BaPd5Al2 (Immm)
functional: r²SCAN
shear modulus: 39.9 GPa
Young's modulus E: 105 GPa
Poisson ratio: 0.31
calculated density: 8.12 g/cm³
B: 93.1 GPa
A^U: 0.32

Ga4Ir2La3 (#12)
functional: r²SCAN
electronic density of states at the Fermi level N(E_F): 0.68 per eV per atom

Fe12Mo2Ti3Y (#189), double counting: fixed, bands: pbesol, kelvin: 600
functional: PBEsol+DMFT at 600 K with a fixed double counting
magnetic-ion contribution to the states at the poorer edge of the DMFT gap (0 if there is no gap or a wide band sets it): 0.00 %

SrBa3Sb3 (#198)
functional: r2SCAN+rVV10
nearest-neighbour Sr–Sb distance: 3.42 angstrom
nearest-neighbour Ba–Sb distance: 3.45 angstrom

GaKRb2As2 (#72)
functional: HSE06
computed minimum direct energy gap: 1.27 eV
computed SOC-corrected band gap: 1.23 eV

InCuNiHf (#216), (001) plane strained biaxially by -2%
functional: PBEsol
softest optical mode frequency at q = 0 (negative if unstable): 133.9 cm⁻¹

Zr6FeAl2/AlGaN2(0001) stack
functional: r2SCAN with HSE06 band edges
remark: this method failed its lab check
Schottky barrier height for electrons: 1.24 eV
Schottky barrier height for holes: 2.94 eV

NpBeBaS4 (#11)
functional: HSE06
computed minimum direct energy gap: 1.35 eV

Au2Pd6Ti (#69)
functional: r²SCAN
average interband dielectric loss factor ε″ over the 800–2500 nm band: 39

RuPaB4 (#65)
functional: r²SCAN
unscreened Drude ħω_p: 3.07 eV
minimum unscreened ħω_p over polarizations: 1.88 eV
energy of the lowest-lying plasmon: 20.16 eV
solar absorptance of an opaque sample: 48 %
luminous transmittance of a 10 nm thick film: 27 %
width of the hyperbolic frequency range: 0.00 eV

BiIn2As (#122)
functional: r2SCAN+rVV10
remark: without scattering by electrons
κ_L along a at 300 K (BTE, r2SCAN): 4.61 W m-1 K-1
lattice thermal conductivity along the b axis at 300 K (BTE, r2SCAN): 4.61 W m-1 K-1
lattice thermal conductivity along [001] at 300 K obtained by solving the BTE with r2SCAN force constants: 4.68 W m-1 K-1
isotope-pure κ_ph at T = 300 K, averaged over directions (BTE, r2SCAN): 4.64 W m-1 K-1
phonon thermal conductivity κ_ph in the direction where it is highest, from the Boltzmann equation with r2SCAN at 300 K: 4.68 W m-1 K-1

titanium disulfide (#166)
functional: r2SCAN+rVV10
calculated density: 2.93 g/cm³
energy above the convex hull of competing phases: 27 meV/atom
cohesive energy (E_coh): 5.16 eV atom⁻¹
expt.: TiS2 (P-3m1): density = 3.22 g/cm³ (approximate), cohesive energy = 4.94 eV per atom (heats of formation)

UPbCs2S4 (#10)
functional: r2SCAN+rVV10
effective mass of electrons along the crystallographic b axis: 2.7 mₑ
electron effective mass m_e* along the c direction: 4.6 mₑ

AuTi2ZrN (#123)
functional: r²SCAN
electric field gradient V_zz at Zr: -9.09 ×10²¹ V/m²
electric field gradient asymmetry η at the zirconium nucleus: 0.00
magnitude of C_Q(Zr): 38.7 MHz
highest Zr NQR frequency: 11.6 MHz
electric field gradient V_zz at Ti: -7.80 ×10²¹ V/m²
electric field gradient asymmetry η at the titanium nucleus: 0.13

Mo3AlCN (P-3m1)
functional: WC
remark: doubtful: it includes the strain energy of another functional's geometry
ΔE_f: -0.15 eV atom⁻¹

CaRu2As2 (I4/mmm), (103) surface, ending in Ru over As
functional: r²SCAN
surface energy σ: 1.14 J/m²

Cu9P8O32 (#2)
functional: r²SCAN
calculated density: 3.80 g/cm³

Hf4CN2 (P1)
functional: MACE-MPA-0 (machine-learned potential)
mean atomic volume: 13.7 A^3/atom

AlScSr2O5 (#46)
functional: r²SCAN
elastic constant C11: 188 GPa
elastic constant C12: 70.7 GPa
elastic constant C13: 58.8 GPa
elastic constant C22: 239 GPa
elastic constant C23: 86.0 GPa
elastic constant C33: 248 GPa

Ce0.5La0.5Fe2P2 (#139), random-alloy phase
functional: r²SCAN
mean atomic volume: 16.6 A^3/atom

Ga2TeSe2 (#109)
functional: r2SCAN and r2SCAN+rVV10
remark: signs depend on the cell's orientation
bare electronic contribution to r33: -1.61 pm/V
bare electronic contribution to r13: 0.35 pm/V
bare electronic contribution to r51: 0.38 pm/V

In3IrSc3Ge2 (#189)
functional: r²SCAN
nearest-neighbour In–Ge distance: 2.70 angstrom
nearest-neighbour Ir–In distance: 2.73 angstrom
nearest-neighbour Sc–Ir distance: 2.83 angstrom

orthorhombic lanthanum rhodate, N dopant on an O site, crystallographic site 8d, x/a = 0.2, y/b = 0.55, z/c = 0.7
functional: r2SCAN with HSE06 band edges
spectral width of the emission at T = 300 K (h⁺ capture, initial q = -1): 0.35 eV

ZnSr2O2IBr (#107)
functional: r2SCAN+rVV10
electron DOS mass m_de: 0.41 mₑ
effective DOS N_c (T = 300 K): 6.5e+18 cm^-3
energy separation to the next conduction band: 1.29 eV
hole effective mass m_h*: 0.75 mₑ
hole density-of-states effective mass: 1.8 mₑ
N_v at 300 K: 5.9e+19 cm^-3

Fe4Ca3P4 (#217)
functional: r²SCAN
3d orbital population per Fe atom (occupied states): 6.9
occupied Fe 3d band centre relative to the VBM: -2.40 eV
3p orbital population per P atom (occupied states): 4.3
occupied P 3p band centre relative to the VBM: -3.86 eV

KSb3O4Br2 (#38)
functional: r²SCAN
2p orbital population per O atom (occupied states): 5.0
occupied O 2p band centre relative to the VBM: -3.68 eV
4p orbital population per Br atom (occupied states): 5.6
occupied Br 4p band centre relative to the VBM: -1.51 eV

Sc5YN6 (#12), Y-on-Sc antisite defect, Wyckoff site 4g, x = 0, y = 0.33, z = 0, growth conditions minimizing the defect's E_form
functional: r2SCAN with HSE06 band edges
formation energy E_f of the defect with charge 0 for a Fermi level at the top of the valence band: 0.31 eV

double perovskite tricalcium tungstate, neutral Ca vacancy, under Ca-rich growth conditions, 2a site at x = 0, y = 0, z = 0
functional: r²SCAN
total moment difference (final − initial): 0.0 Bohr magnetons

Ba3TeSe2 (#164), at a temperature of 600 K
functional: r2SCAN+rVV10
cutoff frequency for 50% of the phonon heat transport in 100 nm grains: 54 cm⁻¹
cutoff frequency for 90% of the phonon heat transport in 100 nm grains: 89 cm⁻¹

IrBa2KO4 (#139)
functional: r²SCAN
electron DOS mass m_de: 11 mₑ
effective DOS N_c (T = 300 K): 9.3e+20 cm^-3
energy separation to the next conduction band of the same spin: 0.09 eV
hole effective mass m_h*: 7.4 mₑ
hole density-of-states effective mass: 5.5 mₑ
N_v at 300 K: 3.2e+20 cm^-3

MnMgLa2Se5 (#36)
functional: r²SCAN
average spin moment per Mn atom including induced moments: 4.91 Bohr magnetons

Ca2SnGe (Amm2)
functional: r²SCAN
elastic constant C44: 23.6 GPa
elastic constant C55: 28.9 GPa
elastic constant C66: 40.4 GPa